1. VTlH [Pmm2]: r²SCAN net magnetic moment 0.01 μB per formula unit
2. TlCrP₂O₇ [P2₁/c, monoclinic]: r²SCAN+U magnetic moment per formula unit 0.00 μB
3. Fe₆Ga₂N [P4/mmm, tetragonal]: r²SCAN net magnetic moment 5.57 μB/formula unit
4. Al₂CuInO₅ [P3m1, trigonal]: r²SCAN+rVV10 magnetic moment 0.12 μB/formula unit
5. Ce₄OsIr [C2/c, monoclinic]: r²SCAN+rVV10 (remark: the magnetic order is undecided) magnetic moment per formula unit 3.55 μB
6. Ga₃ZrO₆ [R-3m, rhombohedral]: r²SCAN net moment m per formula unit 0.00 μB
7. Sc5HfN5 [C2/m]: r²SCAN+rVV10 magnetic moment per formula unit 0.00 μB
8. Li₄Hg₂₉Mn₂Se₃₂ [Cm, monoclinic]: r²SCAN+rVV10 magnetic moment per formula unit 0.00 μB